Within DFT (r2SCAN), IrCo8S8 (No. 225) is found to have a unit-cell volume of 945.9 Å³ and a number of formula units Z of 4. Ta3NbFe8 (R3m) was studied in DFT (r2SCAN), where its unit cell volume (hexagonal axes, 36 atoms) equals 485.3 Å³. LaNiPS (P4/nmm) was studied in MACE-MPA-0 (machine-learned potential) (remark: doubtful: it relaxed to a cell whose proportions differ from the given one's by over 8%), where its cell volume equals 154.4 Å³ and its number of formula units Z equals 2. Within PET-MAD-S 1.6 (machine-learned potential), Ga3Pd2Ca (No. 191) is found to have a unit cell volume (Z = 1) of 106.8 Å³. WSnTe4 (Cm) was studied in rVV10, where its conventional cell volume (Z = 2) equals 365.8 Å³ and its volume per atom equals 30.49 Å³. Within DFT (PBEsol), CoCa2O3 (No. 71) is found to have a unit cell volume (Z = 2) of 142.5 Å³. Within PET-OMat-S (machine-learned potential), BiMgAu (No. 166) is found to have a cell volume V (hexagonal axes) of 460.0 Å³ and a number of formula units Z of 6. GaFeBi2O6 (No. 146) was studied in DFT (PBE), where its unit-cell volume (hexagonal axes, Z = 3) equals 386.5 Å³. SnMgPd (No. 216) was studied in PET-OMAD-S (machine-learned potential), where its cell volume equals 247.0 Å³ and its number of atoms in the cell equals 12. Within SevenNet-0 (machine-learned potential), AlGa2InP2As2 (No. 8) is found to have a volume of the unit cell (16 atoms) of 374.8 Å³. PdSi2 (Fm-3m) was studied in DFT (LDA), where its unit cell volume (12 atoms) equals 187.5 Å³ and its volume per atom equals 15.62 Å³. LiScAu2Sb2 (P-4m2) was studied in r2SCAN+rVV10, where its unit-cell volume equals 131.0 Å³, its number of atoms in the cell equals 6 and its volume per atom equals 21.84 Å³. MoS3 (Imma) was studied in GFN1-xTB (tight binding), where its conventional cell volume (Z = 4) equals 310.3 Å³ and its volume per atom equals 19.39 Å³. Within MACE-MPA-0 (machine-learned potential), MoAlSiN (No. 186) is found to have a conventional cell volume of 95.98 Å³ and a number of atoms in the cell of 8. Sr3AlO (Pm-3m) was studied in hybrid DFT (HSE06), where its unit cell volume (5 atoms) equals 138.6 Å³ and its volume per atom equals 27.72 Å³. GeSb2S4 (No. 160) was studied in DFT (LDA), where its volume of the unit cell (hexagonal axes) equals 455.9 Å³ and its number of formula units Z equals 3.